DFT results

## B3 zinc monoxide
DFT (r2SCAN) results
highest Γ-point phonon frequency of the simulation cell: 552.6 cm-1

## antiperovskite La3InC
SevenNet-0 (machine-learned potential) results
highest Γ-point phonon frequency of the simulation cell: 336.8 cm-1

## stannite Ag2CoSnS4, ε_biax = +0.8% in the (100) plane
SevenNet-l3i5 (machine-learned potential) results
highest Γ-point phonon frequency of the simulation cell: 282.0 cm-1
strain energy per atom: 0.345 meV atom⁻¹
mean biaxial stress (tension positive): 0.305 GPa

## monoclinic CsKC8N6 (No. 8)
DFT (r2SCAN) results
highest Γ-point phonon frequency of the simulation cell: 2285 cm-1